## Sn5Te6 (tin telluride) [R-3m]
r²SCAN results
Δ_SC: 0.10 meV
London magnetic penetration depth: 96 nm
coherence length: 600 nm
phonon-enhanced Sommerfeld coefficient: 15 mJ/(K² mol of formula units)
spin-summed Fermi-level DOS: 0.39 per eV per atom
plasma frequency: 2.5 eV